DFT results

According to DFT (r2SCAN), Sc2GaBi [Cmcm] has a Fermi-level DOS including spin-orbit effects of 0.43 per eV per atom.
At the DFT (r2SCAN) level, beta-Zn(OH)Cl(010) shows a surface formation energy of 0.3 J m⁻².
According to DFT (r2SCAN), BaCaSi [Pnma, orthorhombic] (at 300 K) has a median mean free path of heat carriers of 44 nm, a v_median of heat-carrying phonons of 1.9 km/s and a median relaxation time of heat-carrying phonons of 21 ps.
According to r²SCAN+rVV10, BaAgAsS3(11-1) [C2/m, monoclinic] (top layer half a plane of S, then As, from the bulk band edges) has an E_vac − E_VBM of 6.2 eV.
At the DFT (r2SCAN) level, YAuP2 [P4/nmm, tetragonal] shows a plasma frequency of 4.92 eV, a Fermi velocity vF (rms) of 9.63 ×10⁵ m/s, a product of resistivity and mean free path of 21.4 ×10⁻¹⁶ Ω m², a lowest Drude plasma frequency of 1.27 eV, a largest intraband plasma frequency of 5.96 eV and a resistivity × MFP along the best axis of 14.7 ×10⁻¹⁶ Ω m².
According to hybrid DFT (HSE06), an interstitial H atom in AgGa3As2Se2 [P-4m2, tetragonal] has a charge-state transition level (+/0) referenced to the VBM of 0.94 eV and a charge-state transition level (+/0) under the CBM of 0.00 eV.
According to r²SCAN+rVV10, Cs2LiInAs2 [Ibam, orthorhombic] has a V/N of 31 Å³ per atom.
According to DFT (r2SCAN), Hf2FeCo [Fm-3m, cubic] has a hafnium site moment of -0.28 μB, an iron site moment of 1.20 μB and a cobalt site moment of 1.26 μB.